First-principles data

We ran r2SCAN meta-GGA on Al2 Ca2 Ge2 Sr1 (#71) and found that its luminous transmittance of a 10 nm thick film is 28 %, its energy width ΔE of the hyperbolic window is 0.39 eV and its average interband ε₂ between 800 and 2500 nm is 7.7.
We ran r2SCAN meta-GGA on Au1 Ba1 Ca2 Sr1 (#123) and found that its luminous transmittance of a 10 nm thick film is 56 %, its energy width ΔE of the hyperbolic window is 0.00 eV and its average interband ε₂ between 800 and 2500 nm is 29.
When BaAuZn (P63/mmc) is calculated with r2SCAN meta-GGA, the luminous transmittance of a 10 nm thick film is 39 %, the energy width ΔE of the hyperbolic window is 0.00 eV and the average interband ε₂ between 800 and 2500 nm is 26.